Computed values

Crystal & Symmetry & Theory & Refractive index at long wavelengths & Electronic permittivity & Refractive index at 589 nm & Birefringence at long wavelengths & Birefringence at 589 nm & Abbe number \\
\hline
Fr3Hg2Cl2F5 & I4/mmm & r²SCAN+rVV10 shifted to the HSE06 gap & 1.75 & 3.07 & 1.78 & 0.074 & 0.081 & 32 \\
lithium zinc orthogermanate (Li$_2$ZnGeO$_4$) & #7 & r²SCAN shifted to the HSE06 gap & 1.72 & 2.95 & 1.74 & 0.011 & 0.012 & 46 \\